Calculated properties

formula; space group; system; functional; remark; result
SrPdGe3; I4mm; neutral Xe interstitial, 25-atom cell; HSE06; -; density of states within about 0.4 eV of the Fermi energy 0.251 states/eV per atom
KSb(PO₄)₂; R3̄; holes; r²SCAN+SOC; -; "thermoelectric power (TEP) at 300 K with doping of 1e+18 per cubic centimetre 725 μV K⁻¹; thermoelectric power (TEP) at 300 K with doping of 1e+19 per cubic centimetre 527 μV K⁻¹; thermoelectric power (TEP) at 300 K with doping of 1e+20 per cubic centimetre 332 μV K⁻¹; thermoelectric power (TEP) at 300 K with doping of 1e+21 per cubic centimetre 156 μV K⁻¹"
BaEr2Si3O10; P21/m; -; r2SCAN; 4f levels left out; "E_hull 0.0 meV/atom; mass density 5.57 g/cm³"
Cs₂RbNpF₈ (cesium rubidium neptunium fluoride); I4̄m2; -; HSE06; -; theoretical band gap 3.4 eV
Ta-Nb-Mn compound TaNbMn₂; P4/mmm; -; r2SCAN; -; "D(EF) with spin-orbit interaction 0.26 per eV per atom; cohesive energy with SOC 5.14 eV/atom"
Ti2NbSi; Cmcm; -; r2SCAN; -; "unscreened Drude plasma frequency ħω_p 3.08 eV; lowest unscreened intraband plasma energy over electric-field directions 2.49 eV; lowest plasmon energy 19.01 eV; solar-weighted absorptance of an optically thick sample 42 %; visible light transmittance of a 10 nm film 21 %; spectral extent of optical hyperbolicity 0.00 eV"
tetragonal bismuth oxide iodide; P4/nmm; holes; r²SCAN+SOC; -; "thermoelectric power (TEP) at 300 K with doping of 1e+18 per cubic centimetre 681 μV K⁻¹; thermoelectric power (TEP) at 300 K with doping of 1e+19 per cubic centimetre 483 μV K⁻¹; thermoelectric power (TEP) at 300 K with doping of 1e+20 per cubic centimetre 289 μV K⁻¹; thermoelectric power (TEP) at 300 K with doping of 1e+21 per cubic centimetre 121 μV K⁻¹"
In-Ga-Sn compound InGa₂Sn₄; Cmmm; -; r2SCAN; -; "shortest Ga–Ga distance 2.55 Å; shortest Ga–Sn bond length 2.82 Å; shortest In–Sn bond length 3.17 Å"
BaO₆Br₂; C2/c; -; TPSS; doubtful; hole effective mass (harmonic mean over directions) 3.874 m_0
Cs₃Tb₂DyS₆ (cesium terbium dysprosium sulfide); C2/m; F_S, 4i site, fractional coordinates 0.23, 0, 0.68, growth regime where this defect forms most readily; r²SCAN+rVV10 with HSE06 band edges; -; formation energy for EF in the middle of the band gap -0.45 eV
Ga in place of Ge or Si at the interface of CoSi2(001) on Si0.5Ge0.5(001); -; 0.81×10¹⁴ per cm²; r2SCAN; "another sort of site lies lower; an idealized interface; this method failed its lab check"; n-SBH shift relative to the undoped interface 0.07 eV
Y2TiIn2; Immm; -; PBEsol+DMFT; -; "largest long-lived d-shell local moment in the paramagnetic state 0.727 Bohr magnetons; highest instantaneous on-site magnetic moment of the d electrons 1.778 Bohr magnetons; QP mass enhancement 1.330"
Nb2VS9; P21/m; -; r²SCAN+D4; -; K0 42 GPa
TiCr₂–GaN (0001̄) interface; -; -; r2SCAN; -; specific interface energy γi 0.19 J/m^2
a-Si₀.₆₄Mg₀.₃₆O₁.₆₄; -; -; r2SCAN; a learned potential made the glass; static dielectric constant 5.931
ScAgAu3; Cm; -; r2SCAN; -; "abs. cross section per particle volume (small sphere in water, 400–700 nm) 16 μm²/μm³; abs. cross section per particle volume (small sphere in water, 700–1350 nm) 3.6 μm²/μm³"